We ran r²SCAN on LiICl6 (R-3) and found that its magnetic moment is 0.00 μB/formula unit.

When VCrNi10 (C2/m) is calculated with optB86b-vdW (remark: another spin order may be lower), the magnetic moment is 1.66 μB/formula unit.